Computed values

Li2TaNbO6 (space group Amm2)
functional: MACE-MPA-0 (machine-learned potential)
cell volume V: 293.8 Å³
number of atoms in the cell: 20
volume per atom: 14.69 Å³

GeSnS2 (space group C2/m, No. 12)
functional: DFT-HSE06
volume of the conventional unit cell: 359.9 Å³
number of formula units Z: 4

Al3V2Nb (space group C2/m, No. 12)
functional: DFT-HSE06
volume of the conventional unit cell: 178.4 Å³
number of formula units Z: 2

AuLa2N (space group P6_3/mmc, No. 194)
functional: DFT-r2SCAN
unit cell volume (Z = 2): 187.4 Å³

Hg2Sr2PAs (space group P-6m2, No. 187)
functional: DFT-r2SCAN
cell volume V: 159.1 Å³
number of formula units Z: 1
volume per atom: 26.51 Å³

TaVSi (space group P4/nmm, No. 129)
functional: SCAN
volume of the unit cell (6 atoms): 91.49 Å³

NbCo3Si5 (space group I-4m2)
functional: PET-OMat-S (machine-learned potential)
volume of the unit cell (18 atoms): 246.8 Å³

alpha-cristobalite SiO2 (space group P41212)
functional: DFT-r2SCAN
unit-cell volume (Z = 4): 172.6 Å³

CuCaLi3N2 (space group Imma, No. 74)
functional: DFT-HSE06
cell volume V: 356.4 Å³
number of atoms in the cell: 28
volume per atom: 12.73 Å³

ordered InP0.5As0.5 (space group P-4m2, No. 115)
functional: DFT-PBEsol
cell volume (4 atoms): 107.1 Å³
volume per atom: 26.78 Å³

hcp Cu (space group P6_3/mmc, No. 194)
functional: EAM (force field)
unit cell volume (2 atoms): 23.95 Å³
volume per atom: 11.98 Å³

SnAu8 (space group I4/mmm, No. 139)
functional: DFT-PBEsol
cell volume V (18 atoms): 316.9 Å³

SnHgCu2Te4 (space group I-42m, No. 121)
functional: DFT-PBEsol
unit cell volume: 472.5 Å³
number of formula units Z: 2
volume per atom: 29.53 Å³

Si3As4O12 (space group P1, No. 1)
functional: r2SCAN+rVV10
cell volume: 272.1 Å³
number of atoms in the cell: 19

VZrSe4 (space group P4/mmm, No. 123)
functional: DFT-PBEsol
conventional cell volume (6 atoms): 126.8 Å³

Ga2FeS4 (space group C2/m, No. 12)
functional: rVV10
cell volume (Z = 2): 270.7 Å³

AlN
functional: r2SCAN+D3(BJ)
unit-cell volume: 41.15 Å³
number of formula units Z: 2

ZnTeO4 (space group Pbcn)
functional: r2SCAN+rVV10
conventional cell volume (24 atoms): 265.7 Å³

V3Cr3Sb2 (space group R32)
functional: DFT-r2SCAN
unit-cell volume (hexagonal axes, 24 atoms): 336.0 Å³

BaCO3 (space group P6_322, No. 182)
functional: DFT-r2SCAN
unit-cell volume: 170.0 Å³
number of formula units Z: 2
volume per atom: 17.00 Å³

Ge2C3 (space group Imma, No. 74)
functional: GFN1-xTB (tight binding)
volume of the conventional unit cell (Z = 4): 258.4 Å³

SnCaSe2 (space group P4/mmm, No. 123)
functional: PET-OMAD-S (machine-learned potential)
unit cell volume: 103.8 Å³
number of formula units Z: 1

Rb (space group Im-3m)
functional: rVV10
unit cell volume (2 atoms): 163.7 Å³

Sr4Sb3AsH4 (space group Cm)
functional: SevenNet-0+D3(BJ) (machine-learned potential)
remark: doubtful: it relaxed to a cell whose proportions differ from the given one's by over 8%
conventional cell volume (24 atoms): 553.4 Å³